Calculations on HgNpCl5 [P-1, triclinic] with r²SCAN+rVV10 yield a chlorine 3p band centre (filled states only, valence band top at zero) of -2.34 eV.

With DFT-r2SCAN, we obtain for TiPt2Au [Pmmn, orthorhombic] an occupation n_3d per Ti atom of 2.8, a Ti 3d-band center vs. EF (occupied states) of -2.54 eV, an occupation n_5d per Pt atom of 9.0, a Pt 5d-band center vs. EF (occupied states) of -3.46 eV, an occupation n_5d per Au atom of 9.6 and an Au 5d-band center vs. EF (occupied states) of -5.10 eV.

With LAK, we obtain for BaCaZnBi2 [Cmc2_1, orthorhombic] a theoretical band gap of 0.23 eV.

With DFT-HSE06, we obtain for NaRaH3 [Pm-3m, cubic] a theoretical minimum direct band gap of 3.95 eV, a theoretical energy gap including spin-orbit interaction of 3.20 eV and a theoretical minimum direct band gap with spin-orbit coupling of 3.76 eV.

Calculations on ordered Sr0.25Ca0.75Te0.5S0.5 [Cmmm, orthorhombic] with WC yield a hole effective mass mh* harmonically averaged over directions of 0.373 m₀.

With DFT-r2SCAN, we obtain for BaZrGe2O7 [C2, monoclinic] (remark: signs depend on the cell's orientation) a piezoelectric charge constant (d14) of -2.6 pC/N, a piezoelectric charge constant (d16) of 12.7 pC/N, a piezoelectric charge constant (d21) of 0.3 pC/N, a piezoelectric charge constant (d22) of -2.8 pC/N, a piezoelectric charge constant (d23) of -0.8 pC/N and a piezoelectric charge constant (d25) of 1.6 pC/N.

Calculations on Tl2ZnFeF6 [Immm] with r²SCAN+U yield an electron m* (∥ a) of 0.51 m₀, an electron effective mass along the b axis of 0.54 m₀ and a me* along c of 0.54 m₀.

Calculations on Cs2K3CuSb2 [R-3m] with r²SCAN+rVV10 shifted to the HSE06 gap yield a theoretical excess of the optical onset over the energy gap of 0.42 eV, a photon energy at which the direct absorption coefficient reaches 10 μm⁻¹ of 2.29 eV, a coefficient of direct absorption for 589 nm light of 0.49 per μm and an ideal solar cell efficiency for a 0.5 μm thick absorber with direct absorption only of 16.4 %.

With DFT-r2SCAN, we obtain for MnFe3B4 [Pm, monoclinic] an elastic stiffness constant C11 of 413 GPa, an elastic stiffness constant C12 of 86.6 GPa, an elastic stiffness constant C13 of 102 GPa, an elastic stiffness constant C22 of 496 GPa, an elastic stiffness constant C23 of 147 GPa and an elastic stiffness constant C33 of 379 GPa.

Calculations on p-type carriers in AgMg2InSe4 [I-42m, tetragonal] with HSE06 + SOC yield a (PF/τ)_max (300 K) of 11 ×10¹⁰ W/(m K² s), a (PF/τ)_max (600 K) of 33 ×10¹⁰ W/(m K² s) and a (PF/τ)_max (900 K) of 49 ×10¹⁰ W/(m K² s).

Calculations on Bi(0001) deposited on ε-TaN-type TaN(10−11) with r²SCAN+rVV10 yield an interfacial work of separation of 1.11 J m⁻², a metal–substrate work of adhesion Wa (not exceeding 2σ_metal) of 0.622 J m⁻², a θc of 0 degrees and a film–substrate separation of 1.95 Å.

Calculations on CaRu2Ge2 [I4/mmm, tetragonal] with DFT-r2SCAN yield an optical absorption per unit volume of a small spherical particle in water between 400 and 700 nm of 16 μm²/μm³ and an optical absorption per unit volume of a small spherical particle in water between 700 and 1350 nm of 7.0 μm²/μm³.

With DFT-r2SCAN, we obtain for KBiTe2O8 [C2/c] a formation energy of -1.30 eV/atom.

Calculations on Rb3TeF [Pm-3m] (+3% biaxial strain in the (001) plane, other dimensions held) with DFT-r2SCAN yield a lowest optical phonon frequency at Γ (imaginary shown as negative) of 42.37 cm-1.

With optB86b-vdW, we obtain for Ca4Se3 [R-3m, rhombohedral] a sliding barrier ΔE_slide of 4.91 meV Å⁻² and an interlayer sliding barrier (at the harder gap if there are two) of 4.91 meV Å⁻².

Calculations on CaMgO2 [Pmmn, orthorhombic] with r²SCAN+SOC yield a theoretical band gap of 5.06 eV.